DFT results

Formula; Symmetry; Case; Theory; Third-order anharmonic force in classically sampled thermal configurations as a percent of the harmonic force; Four-phonon scattering as a percentage of all scattering of heat-carrying phonons; Tunnelling contribution as a percentage of thermal conductivity
Na2PtC2; No. 164; T = 300 K; r²SCAN; 17; 18; 2
α-V2O5; -; T = 600 K; r2SCAN+rVV10; 22; 22; 17
ZnInCrS4; No. 74; T = 300 K; r²SCAN; 18; 6; 3
2H-GaSb; -; T = 600 K; r2SCAN+rVV10; 24; 30; 0.00
AgCuIn2Te4; No. 82; T = 300 K; r2SCAN+rVV10; 23; 23; 3
Ca2ZnAs2; No. 36; T = 600 K; r²SCAN; 26; 11; 20
RbTmS2; No. 166; T = 300 K; r2SCAN+rVV10; 20; 12; 1
NiSiSe3; No. 12; T = 600 K; r2SCAN+rVV10; 23; 21; 3
AgMnSnSe4; No. 74; T = 300 K; r²SCAN; 23; 10; 9
In6WO12; R-3; at 300 K; r²SCAN; 16; 7; 19
Ca2Co3O8; No. 2; T = 600 K; r2SCAN+U; 20; 6; 6
CsCu3O2; P-3m1; at 300 K; r²SCAN; 23; 19; 11
delta-Pd2Al3; No. 164; T = 600 K; r²SCAN; 25; 9; 3
Ba3SnP3; No. 14; T = 600 K; r2SCAN+rVV10; 29; 19; 43
Mg2MnAl3S8; No. 166; T = 600 K; r²SCAN; 25; 9; 20
PbTi3O7; No. 11; T = 300 K; r²SCAN; 14; 11; 29